DFT results

At the PBE0 level, an yttrium substitutional on hafnium neighboring hydrogen at an interstitial site (Y_Hf–H_i) in zircon-type hafnium(IV) silicate shows a (0/+) CTL above the VBM of 0.41 eV and a (2−/0) CTL above the VBM of 5.52 eV.
According to r²SCAN with HSE06 band edges, a lithium self-interstitial (Li_i) in cation-ordered rock salt trilithium niobate (optimal growth conditions for forming the defect) (remark: further charges may be stable) has an energy of formation for net charge +1 with the electron chemical potential at the VBM of -3.04 eV, an energy of formation for net charge 0 with the electron chemical potential at the VBM of 1.53 eV and an energy of formation for net charge -1 with the electron chemical potential at the VBM of 7.13 eV.
According to HSE06, Mg2Sc2Ni (I4/mmm) (-2% biaxial strain in the (001) plane) (remark: without LO-TO splitting) has a highest phonon wavenumber at q = 0 (without LO–TO splitting) of 275 cm⁻¹.
At the PBEsol level, cubic perovskite CaVO3 (remark: doubtful: the k-mesh, or the interpolation on it, may be too coarse) shows a DOS spin polarization near EF of 9.32 % and a largest atomic spin magnetic moment of 0.206 μ_B.
At the r²SCAN+rVV10 level, Cs2 Te3 V1 (#63) shows a shortest V–Te bond length of 2.53 Å and a shortest Cs–Te bond length of 3.78 Å.
At the r²SCAN+rVV10 level, Cl6 Cs1 Pu1 Sn1 (#5) shows a saturation magnetic polarisation Js of 0.18 T.
According to vdW-DF2, A15 Ti3Ir (#223) has a magnetic moment of 0.00 μB per atom.
At the HSE06 level, a neutral Ag-on-Pt antisite (6-fold site) in Pt2AgSe3 (P-3m1) (36-atom cell) shows a calculated HOMO-LUMO gap of 0.000 eV.
According to r2SCAN, Ru1 Ti6 Zn5 (#65) has a ⟨V_Bader⟩(Ti) of 11.3 Å³, a ⟨V_Bader⟩(Ru) of 23.3 Å³ and a ⟨V_Bader⟩(Zn) of 17.9 Å³.
According to a model fitted to full electron-phonon transport (PBEsol, on bands fitted to HSE06's), Ba2PCl (R-3m) has an optimized power factor S²σ for electron doping (directional mean, model calibrated on full matrix elements) of 6.0 μW/(cm K²).
At the r2SCAN level, Al2 Ga1 Hf3 Ni1 Pd2 (#38) shows a N_5d(EF) of Hf in states/(eV·Hf atom) of 0.37, a N_3d(EF) of Ni in states/(eV·Ni atom) of 0.20, a N_4d(EF) of Pd in states/(eV·Pd atom) of 0.11, a N_4s(EF) of Ga in states/(eV·Ga atom) of 0.016, a N_4p(EF) of Ga in states/(eV·Ga atom) of 0.11 and a N_3p(EF) of Al in states/(eV·Al atom) of 0.11.
At the HSE06 level, C12H22BN (P21) shows a calculated bandgap energy of 7.70 eV.
According to HSE06, S1 Se2 Y2 (#71) has a calculated bandgap energy of 1.94 eV.
According to SOGGA, Al1 Ga4 In1 Sb6 (#156) has a frequency of the lowest Γ-point optical mode (negative values denote imaginary frequencies) of 25.29 cm⁻¹.
At the r2SCAN level, Cu1 Ga5 Rh4 (#123) shows a shortest Cu–Ga bond length of 2.57 Å and a shortest Rh–Ga bond length of 2.60 Å.
At the HSE06 level, a chromium substitutional on arsenic (CrAs) in tetragonal arsenic anhydride (Wyckoff site 4a, x = 0.72, y = 0.72, z = 0) shows a (0/+) CTL above the VBM of 1.42 eV, a (0/+) CTL below the CBM of 2.27 eV, a (−/0) CTL above the VBM of 2.45 eV and a (−/0) CTL below the CBM of 1.23 eV.
At the r2SCAN level, a (110)-oriented surface of Cr3Si-type Mo3Sn (outermost layer Sn, subsurface Mo and, on the other side, outermost layer Mo, subsurface Mo and Mo) shows a mean surface excess energy per unit area of 2.48 J/m2 and a mean direction-averaged surface stress (tensile positive) of 4.6 N/m.
According to r²SCAN+U+rVV10, LiTlMnCl6 (P312) has a shortest Li–Cl bond length of 2.52 Å, a shortest Mn–Cl bond length of 2.52 Å and a shortest Tl–Cl bond length of 2.62 Å.
According to HSE06, the (100) surface of B2AsP (P-4m2) (ending in BAs over BP, from the bulk band edges) has a surface ionization potential (IP) of 5.62 eV.
According to r2SCAN, Ag4 Al1 Au4 (#139) has a DOS at the Fermi level (SOC included) of 0.28 per eV per atom.
At the r²SCAN shifted to the HSE06 gap level, La1 O1 P1 Zn1 (#129) shows a RI (long-wavelength limit) of 2.82, a high-frequency relative permittivity of 7.95, a n at 589 nm of 3.08, a long-wavelength Δn of 0.186, a birefringence at a wavelength of 589 nm of 0.276 and a photon energy at which the direct absorption coefficient reaches 1 μm⁻¹ of 2.65 eV.
At the r²SCAN+rVV10 level, Ca1 Sn4 Te5 (#123) shows a density of 6.00 g/cm³, a signed distance to the hull of all other phases (positive above) of 7 meV/atom, a cohesive energy Ec of 3.47 eV/atom and a density of states at the Fermi level of 0.00 per eV per atom.
At the r²SCAN+rVV10 level, germanium(II) sulfide (GeS) (#11) (at a temperature of 600 K) shows a third-order anharmonic force in classically sampled thermal configurations as a percent of the harmonic force of 27, a four-phonon share of heat-carrying phonon scattering in per cent of 13 and a 100 × κC/(κP + κC) of 8.
At the r2SCAN level, La1 Ni1 Pt1 (#187) shows an absorptive part of the interband relative permittivity at 3 eV of 18 and an absorptive part of the interband relative permittivity at 5 eV of 7.4.